First-principles data

antimony selenobromide in #164 | r2SCAN+D4 | magnetic moment per formula unit 0.00 μB
BiZn8Sc15O32 in #166 | HSE06 hybrid DFT | total magnetic moment per formula unit 0.00 μB